First-principles data

1. Ga2PAs (C2/m, No. 12): DFT-r2SCAN unit cell volume 346.6 Å³, number of formula units Z 4
2. Ti2TaNbGe2 (P-4m2): DFT-r2SCAN unit cell volume 102.2 Å³, number of formula units Z 1, volume per atom 17.03 Å³
3. Zn4SSe2Te (P3m1): Stillinger-Weber (force field) unit cell volume 189.2 Å³, number of formula units Z 1
4. AsCl7 (P21/m, No. 11): r²SCAN+rVV10 unit cell volume (Z = 2) 512.5 Å³